Computed values

half-Heusler BiPtCe was studied in the relaxation of a second structure type (r2SCAN), where its calculated Kohn–Sham gap of the ZrBeSi-type polymorph relative to the original structure equals -0.13 eV and its volume difference of the ZrBeSi-type polymorph relative to the original structure equals -3.5 %.